Computed values

With GFN1-xTB (tight binding), we obtain for ordered Sn0.125Ge0.125Si0.75 (P3m1) a cell volume (8 atoms) of 186.4 Å³ and a volume per atom of 23.30 Å³.